Simulation summary

1. Si3C in P3m1: PBEsol unit cell volume (12 atoms) 174.5 Å³, volume per atom 14.54 Å³
2. beta1-AlCu3: r²SCAN conventional cell volume (16 atoms) 193.3 Å³, volume per atom 12.08 Å³
3. ordered GaP0.5As0.5 in Pmn2_1: PBEsol+D3(BJ) conventional cell volume (8 atoms) 169.7 Å³
4. Ga3Ni6VTa2 in Immm: r²SCAN unit cell volume (Z = 2) 302.4 Å³
5. SnMgLi2Te4 in I-4: r2SCAN+rVV10 unit-cell volume 519.0 Å³, number of formula units Z 2
6. Co2STe in P-4m2: r²SCAN cell volume (4 atoms) 70.07 Å³, volume per atom 17.52 Å³
7. Cu3AuOS in R3m: PBE unit cell volume (hexagonal axes, Z = 3) 316.5 Å³
8. B4 magnesium monosulfide: r2SCAN+rVV10 cell volume 90.04 Å³, number of formula units Z 2
9. Cs2DyCuCl6 in Fm-3m: PBEsol volume of the unit cell (40 atoms) 1079 Å³, volume per atom 26.97 Å³
10. AlCdSbTe in R3m: r2SCAN+rVV10 unit cell volume (hexagonal axes, 12 atoms) 378.7 Å³
11. CsSmSe2 in R-3m: PBEsol conventional cell volume (hexagonal axes) 396.5 Å³, number of formula units Z 3, volume per atom 33.05 Å³
12. Zn3HgS3Se in R3m: PET-OMAD-S (machine-learned potential) conventional cell volume (hexagonal axes) 513.8 Å³, number of atoms in the cell 24, volume per atom 21.41 Å³
13. monoclinic zinc molybdenum oxide: MACE-MPA-0 (machine-learned potential) conventional cell volume (12 atoms) 138.2 Å³
14. PtAuAg2 in R-3m: EAM (force field) unit cell volume (hexagonal axes) 192.8 Å³, number of formula units Z 3
15. NiPt2Co2Fe5 in P2/m: MACE-MPA-0 (machine-learned potential) unit cell volume (Z = 1) 126.8 Å³
16. boron orthophosphate (BPO4) in P1: PET-MAD-S 1.6 (machine-learned potential) unit cell volume 179.7 Å³, number of atoms in the cell 18
17. ordered Sn0.2Si0.8 in Imm2: PET-OMAD-S (machine-learned potential) unit cell volume 449.6 Å³, number of atoms in the cell 20
18. ordered Sn0.1Ge0.8Si0.1 in I-4: r²SCAN cell volume (20 atoms) 471.6 Å³, volume per atom 23.58 Å³
19. In4B4As3Sb5 in Pmm2: r²SCAN volume of the conventional unit cell 381.2 Å³, number of atoms in the cell 16, volume per atom 23.82 Å³
20. Cs2AgAuCl6 in I4/mcm: r2SCAN+rVV10 volume of the unit cell 1184 Å³, number of formula units Z 4, volume per atom 29.61 Å³
21. GaCdCrF6 in P312: r2SCAN+rVV10 volume of the conventional unit cell (Z = 1) 137.4 Å³
22. TaBaSbO6 in P312: PBEsol cell volume V (9 atoms) 141.7 Å³
23. Li4AuInGe2 in R-3m: PBE cell volume (hexagonal axes, 24 atoms) 390.3 Å³
24. TaSbO5 in Pm: PBEsol unit-cell volume (Z = 1) 96.18 Å³